At the r²SCAN+rVV10 level, AgIn<sub>5</sub>Po<sub>8</sub> [No. 81] shows a total magnetic moment per atom of 0.00 Bohr magnetons per atom. At the r2SCAN level, La<sub>2</sub>Y<sub>2</sub>Sn<sub>3</sub>Si [No. 38] shows a total magnetic moment per atom of 0.00 Bohr magnetons per atom.